DFT results

DFT (r2SCAN) run on TiCu2Zn4 (Cmmm) finished: mean Ti Bader volume = 11.2 Å³, mean Cu Bader volume = 14.5 Å³, mean Zn Bader volume = 13.8 Å³
DFT (r2SCAN) run on MnNi5 (P-62m) finished: elastic shear modulus = 80.5 GPa, Young's modulus E = 212 GPa, ν = 0.32, mass density = 8.78 g/cc, incompressibility K = 194 GPa, universal anisotropy index (5G_V/GR + KV/KR − 6) = 0.28
r2SCAN+D3(BJ) run on Hf2TaS4Se2 (P-3m1), point defect Te_{S} (site 1 of 2), 25% Te-doped finished: DOS within ~0.4 eV of EF = 0.329 states/eV per atom
DD-RSH-CAM run on Sb8Se3S9 (P-1), point defect Se_{Sb}, 2i site at (0.36, 0.17, 0.47) finished: ε(+1/-1) − Ev = 0.55 eV, Ec − ε(+1/-1) = 1.11 eV